formula; space group; functional; result
CaLa5Se8; I-4; r2SCAN+rVV10; "number of electrons in occupied 5d states per La atom 1.9; number of electrons in occupied 4f states per La atom 0.2; normalized first moment of the occupied La 4f projected density of states about E_F -3.20 eV; number of electrons in occupied 4p states per Se atom 4.6; normalized first moment of the occupied Se 4p projected density of states about E_F -4.26 eV"
ScZrZn4; F-43m; r2SCAN; "number of electrons in occupied 3d states per Sc atom 2.2; normalized first moment of the occupied Sc 3d projected density of states about E_F -1.16 eV; number of electrons in occupied 4d states per Zr atom 3.6; normalized first moment of the occupied Zr 4d projected density of states about E_F -1.42 eV; number of electrons in occupied 3d states per Zn atom 9.9; normalized first moment of the occupied Zn 3d projected density of states about E_F -7.30 eV"
Sc5Ni2Cu; I4/mcm; r2SCAN; "number of electrons in occupied 3d states per Sc atom 1.9; normalized first moment of the occupied Sc 3d projected density of states about E_F -1.63 eV; number of electrons in occupied 3d states per Ni atom 8.9; normalized first moment of the occupied Ni 3d projected density of states about E_F -2.30 eV; number of electrons in occupied 3d states per Cu atom 9.7; normalized first moment of the occupied Cu 3d projected density of states about E_F -3.21 eV"
LaYAu2Si2; P-3m1; r2SCAN; "number of electrons in occupied 5d states per La atom 2.1; normalized first moment of the occupied La 5d projected density of states about E_F -2.66 eV; number of electrons in occupied 4f states per La atom 0.2; normalized first moment of the occupied La 4f projected density of states about E_F -1.94 eV; number of electrons in occupied 4d states per Y atom 2.0; normalized first moment of the occupied Y 4d projected density of states about E_F -2.96 eV"
Ag2TiSnS4; Pmn21; r2SCAN; "number of electrons in occupied 4d states per Ag atom 9.8; VBM-referenced center of mass of the occupied Ag 4d partial DOS -3.20 eV; number of electrons in occupied 3d states per Ti atom 2.6; VBM-referenced center of mass of the occupied Ti 3d partial DOS -2.48 eV; number of electrons in occupied 5s states per Sn atom 1.8; VBM-referenced center of mass of the occupied Sn 5s partial DOS -5.36 eV"
Ti2Fe2Ir2InGa; P-4m2; r2SCAN; "number of electrons in occupied 3d states per Ti atom 2.9; normalized first moment of the occupied Ti 3d projected density of states about E_F -2.28 eV; number of electrons in occupied 3d states per Fe atom 6.8; normalized first moment of the occupied Fe 3d projected density of states about E_F -2.38 eV; number of electrons in occupied 5d states per Ir atom 8.0; normalized first moment of the occupied Ir 5d projected density of states about E_F -3.22 eV"
CsCuF4; I4/mcm; r2SCAN; "number of electrons in occupied 5p states per Cs atom 6.0; VBM-referenced center of mass of the occupied Cs 5p partial DOS -4.29 eV; number of electrons in occupied 3d states per Cu atom 8.8; VBM-referenced center of mass of the occupied Cu 3d partial DOS -2.06 eV; number of electrons in occupied 2p states per F atom 5.6; VBM-referenced center of mass of the occupied F 2p partial DOS -1.84 eV"
MgTa2Co2; P4/mbm; r2SCAN; "number of electrons in occupied 5d states per Ta atom 4.3; normalized first moment of the occupied Ta 5d projected density of states about E_F -2.62 eV; number of electrons in occupied 3d states per Co atom 7.8; normalized first moment of the occupied Co 3d projected density of states about E_F -2.30 eV"
CaYPtCu; Amm2; r2SCAN; "number of electrons in occupied 4d states per Y atom 2.1; normalized first moment of the occupied Y 4d projected density of states about E_F -2.42 eV; number of electrons in occupied 5d states per Pt atom 9.2; normalized first moment of the occupied Pt 5d projected density of states about E_F -3.46 eV; number of electrons in occupied 3d states per Cu atom 9.8; normalized first moment of the occupied Cu 3d projected density of states about E_F -3.06 eV"
SrCu4Zn4; I4/m; r2SCAN; "number of electrons in occupied 3d states per Cu atom 9.8; normalized first moment of the occupied Cu 3d projected density of states about E_F -3.17 eV; number of electrons in occupied 3d states per Zn atom 10; normalized first moment of the occupied Zn 3d projected density of states about E_F -7.48 eV"
YPt2In2; P4/nmm; r2SCAN; "number of electrons in occupied 5p states per In atom 2.2; normalized first moment of the occupied In 5p projected density of states about E_F -3.41 eV"
TiTa2Nb5; I4/mmm; r2SCAN; "number of electrons in occupied 3d states per Ti atom 2.8; normalized first moment of the occupied Ti 3d projected density of states about E_F -1.20 eV; number of electrons in occupied 5d states per Ta atom 4.0; normalized first moment of the occupied Ta 5d projected density of states about E_F -1.71 eV; number of electrons in occupied 4d states per Nb atom 4.3; normalized first moment of the occupied Nb 4d projected density of states about E_F -1.64 eV"
Zr2Rh2Sn; P4/mbm; r2SCAN; "number of electrons in occupied 4d states per Zr atom 2.9; normalized first moment of the occupied Zr 4d projected density of states about E_F -2.63 eV; number of electrons in occupied 4d states per Rh atom 8.4; normalized first moment of the occupied Rh 4d projected density of states about E_F -2.82 eV; number of electrons in occupied 5s states per Sn atom 1.4; normalized first moment of the occupied Sn 5s projected density of states about E_F -7.94 eV"
NiRh2Te4; C2/m; r2SCAN; "number of electrons in occupied 3d states per Ni atom 8.9; normalized first moment of the occupied Ni 3d projected density of states about E_F -2.04 eV; number of electrons in occupied 4d states per Rh atom 8.4; normalized first moment of the occupied Rh 4d projected density of states about E_F -2.82 eV; number of electrons in occupied 5s states per Te atom 1.8; normalized first moment of the occupied Te 5s projected density of states about E_F -12.08 eV"
NaLi2Sc3S6; C2/m; r2SCAN; "number of electrons in occupied 3d states per Sc atom 1.6; number of electrons in occupied 3p states per S atom 5.0; VBM-referenced center of mass of the occupied S 3p partial DOS -2.05 eV"
spinel ZnIn2O4; Fd-3m; r2SCAN; "number of electrons in occupied 2p states per O atom 5.0; VBM-referenced center of mass of the occupied O 2p partial DOS -1.97 eV"